Calculated properties

PBE gives Zr2VB6 in R-3m a volume of the unit cell (hexagonal axes) of 258.4 Å³ and a number of formula units Z of 3.

MS0 gives Ti4Ru in R-3m a volume of the unit cell (hexagonal axes, 15 atoms) of 239.2 Å³.

HSEsol gives K2Nb3Br9 in C2/m a volume of the unit cell (Z = 4) of 1665 Å³.

SCAN gives AlB2-type tungsten diboride a volume of the unit cell (Z = 1) of 25.98 Å³.